Computed values

Yb2RhCu3 (space group R-3m, No. 166) by DFT (r2SCAN) -> net moment 0.0 μB per atom
Lu2Ni15Zn2 (space group R-3m, No. 166) by DFT (r2SCAN) -> net moment 0.3 μB per atom
NaZn4As3 (space group P4/mmm, No. 123) by r2SCAN+rVV10 -> net moment 0.0 μB per atom
La3SbTe3 (space group C2) by r2SCAN+rVV10 -> net moment 0.0 μB per atom
Cr2Be3Ga (space group R-3m) by DFT (r2SCAN) -> net moment 0.0 μB per atom
RbInSe2 (rubidium indium diselenide) (space group C2/c, No. 15) by r2SCAN+rVV10 -> net moment 0.0 μB per atom
LaCoSi (space group P4/nmm, No. 129) by DFT-PBE -> net moment 0.1 μB per atom
Fe7Ir (space group Im-3m, No. 229) by DFT (r2SCAN) -> net moment 2.5 μB per atom
Ga2SiO5 (space group Pnma, No. 62) by DFT (r2SCAN) -> net moment 0.0 μB per atom
Mg2In (space group I4/mmm) by DFT-PBEsol -> net moment 0.0 μB per atom
RbAlAs2 (space group P42/mnm) by r2SCAN+rVV10 -> net moment 0.0 μB per atom
Li2Cr3O6 (space group C2/m, No. 12) by DFT (r2SCAN) -> net moment 0.0 μB per atom
K3AuO (potassium auride oxide) (space group Pm-3m, No. 221) by r2SCAN+rVV10 -> net moment 0.0 μB per atom
bixbyite alumina by hybrid DFT (HSE06) -> net moment 0.0 μB per atom
Ca3PtTl (space group Pmc2_1, No. 26) by DFT (r2SCAN) -> net moment 0.0 μB per atom
CuMgAlCl6 (space group P1, No. 1) by r2SCAN+rVV10 -> net moment 0.0 μB per atom
NaPtB (space group P-6m2, No. 187) by DFT-PBEsol -> net moment 0.0 μB per atom
Sc8Ru (space group P-62m, No. 189) by DFT-PBEsol -> net moment 0.0 μB per atom
IrSi3BP4 (space group P1, No. 1) by DFT-PBE -> net moment 0.0 μB per atom
rocksaline MgMoN2 by DFT-PBE -> net moment 0.0 μB per atom
BaAgP (space group P-6m2, No. 187) by r2SCAN+rVV10 -> net moment 0.0 μB per atom
CuBS2 (space group Pna2_1, No. 33) by HSEsol -> net moment 0.0 μB per atom
SrZnO2 (strontium zinc oxide) (space group P4/nmm, No. 129) by DFT (r2SCAN) -> net moment 0.0 μB per atom
RuMo2Se4 (space group P-1) by DFT-PBEsol -> net moment 0.0 μB per atom
Zn7Sb2 (space group R-3m, No. 166) by r2SCAN+rVV10 -> net moment 0.0 μB per atom
ZnVO3 (space group Pnma) by DFT (r2SCAN) -> net moment 0.2 μB per atom
Rb2Pb(TeO3)2 (space group R-3m, No. 166) by DFT (r2SCAN) -> net moment 0.0 μB per atom
ScRu2Si2 (space group I4/mmm, No. 139) by DFT (r2SCAN) -> net moment 0.0 μB per atom
LiMn2S4 (space group Fd-3m) by DFT (r2SCAN) (remark: the magnetic order is undecided) -> net moment 0.0 μB per atom
LiHoF4 (lithium holmium fluoride) (space group Pmma, No. 51) by r2SCAN+rVV10 (remark: 4f moments left out) -> net moment 0.0 μB per atom [expt.: LiHoF4 (scheelite, I41/a): saturation moment per atom 1.16 μB (4.2 K)]
SrCa(CO3)2 (space group P21/m) by DFT (r2SCAN) -> net moment 0.0 μB per atom
MgCuAl2 (space group Cmcm) by DFT (r2SCAN) -> net moment 0.0 μB per atom